According to r2SCAN+rVV10, carbon-hydrogen glass (57 at.% C and 43 at.% H, density 1.752 g/cm³) (remark: a learned potential made the glass) has a minimum thermal conductivity at 300 K (Cahill-Pohl model) of 1.8 W/m·K, a high-temperature limit of the Cahill-Pohl minimum thermal conductivity of 2.9 W/m·K, a longitudinal sound velocity vl of 8.90 km/s and a vT of 4.83 km/s.